CaSn<sub>2</sub>Bi in P4/mmm, tetragonal; r2SCAN+rVV10 (remark: metallic, and in good metals electrons carry most of the heat); B/G 3.28; longitudinal sound velocity 3.10 km/s; transverse sound velocity 1.44 km/s; average acoustic velocity 1.62 km/s; Debye temperature θ<sub>D</sub> 160 K; minimum lattice thermal conductivity κ<sub>min</sub> 0.36 W/(m·K)
C<sub>20</sub>H<sub>28</sub>N<sub>2</sub>O<sub>4</sub> in P-1, triclinic; r2SCAN+rVV10; B/G 3.13; longitudinal sound velocity 4.39 km/s; transverse sound velocity 2.08 km/s; average acoustic velocity 2.33 km/s; Debye temperature θ<sub>D</sub> 344 K; minimum lattice thermal conductivity κ<sub>min</sub> 1.2 W/(m·K)
Sc<sub>4</sub>RhGa<sub>3</sub> in P4/mmm, tetragonal; DFT-r2SCAN (remark: metallic, and in good metals electrons carry most of the heat); B/G 2.46; longitudinal sound velocity 5.11 km/s; transverse sound velocity 2.62 km/s; average acoustic velocity 2.94 km/s; Debye temperature θ<sub>D</sub> 333 K; minimum lattice thermal conductivity κ<sub>min</sub> 0.84 W/(m·K)
Ti<sub>3</sub>NbAl<sub>3</sub> in P6<sub>3</sub>/m, hexagonal; DFT-r2SCAN (remark: metallic, and in good metals electrons carry most of the heat); B/G 1.80; longitudinal sound velocity 7.02 km/s; transverse sound velocity 3.97 km/s; average acoustic velocity 4.42 km/s; Debye temperature θ<sub>D</sub> 518 K; minimum lattice thermal conductivity κ<sub>min</sub> 1.3 W/(m·K)
Zr2CoAl3 in R-3m; DFT-r2SCAN (remark: metallic, and in good metals electrons carry most of the heat); B/G 1.30; longitudinal sound velocity 6.88 km/s; transverse sound velocity 4.24 km/s; average acoustic velocity 4.68 km/s; Debye temperature θ<sub>D</sub> 545 K; minimum lattice thermal conductivity κ<sub>min</sub> 1.3 W/(m·K)
Bi<sub>3</sub>Mn<sub>2</sub>Sb<sub>3</sub>O<sub>14</sub> in R-3m, rhombohedral; r2SCAN+U; B/G 2.07; longitudinal sound velocity 5.98 km/s; transverse sound velocity 3.24 km/s; average acoustic velocity 3.62 km/s; Debye temperature θ<sub>D</sub> 458 K; minimum lattice thermal conductivity κ<sub>min</sub> 1.3 W/(m·K)
ScAg<sub>3</sub>Zn<sub>8</sub> in P3m1, trigonal; DFT-r2SCAN (remark: metallic, and in good metals electrons carry most of the heat); B/G 2.75; longitudinal sound velocity 4.24 km/s; transverse sound velocity 2.10 km/s; average acoustic velocity 2.36 km/s; Debye temperature θ<sub>D</sub> 282 K; minimum lattice thermal conductivity κ<sub>min</sub> 0.76 W/(m·K)
CaNb<sub>2</sub>F<sub>12</sub> in C2, monoclinic; r2SCAN+rVV10; B/G 1.69; longitudinal sound velocity 3.01 km/s; transverse sound velocity 1.73 km/s; average acoustic velocity 1.92 km/s; Debye temperature θ<sub>D</sub> 236 K; minimum lattice thermal conductivity κ<sub>min</sub> 0.61 W/(m·K)
Hf2RuAu3 in P4mm; DFT-r2SCAN (remark: metallic, and in good metals electrons carry most of the heat); B/G 2.74; longitudinal sound velocity 4.06 km/s; transverse sound velocity 2.01 km/s; average acoustic velocity 2.26 km/s; Debye temperature θ<sub>D</sub> 258 K; minimum lattice thermal conductivity κ<sub>min</sub> 0.66 W/(m·K)
C<sub>5</sub>H<sub>16</sub>CdCl<sub>2</sub>O<sub>9</sub>P<sub>2</sub> in P-1, triclinic; r2SCAN+rVV10; B/G 1.96; longitudinal sound velocity 3.39 km/s; transverse sound velocity 1.87 km/s; average acoustic velocity 2.08 km/s; Debye temperature θ<sub>D</sub> 286 K; minimum lattice thermal conductivity κ<sub>min</sub> 0.84 W/(m·K)
TiIr<sub>4</sub>Zn<sub>2</sub>Sn in P4/mmm, tetragonal; DFT-r2SCAN (remark: metallic, and in good metals electrons carry most of the heat); B/G 3.32; longitudinal sound velocity 4.65 km/s; transverse sound velocity 2.16 km/s; average acoustic velocity 2.43 km/s; Debye temperature θ<sub>D</sub> 296 K; minimum lattice thermal conductivity κ<sub>min</sub> 0.83 W/(m·K)
TiMo<sub>2</sub> in I4/mmm, tetragonal; DFT-r2SCAN (remark: metallic, and in good metals electrons carry most of the heat); B/G 2.32; longitudinal sound velocity 6.16 km/s; transverse sound velocity 3.22 km/s; average acoustic velocity 3.60 km/s; Debye temperature θ<sub>D</sub> 429 K; minimum lattice thermal conductivity κ<sub>min</sub> 1.1 W/(m·K)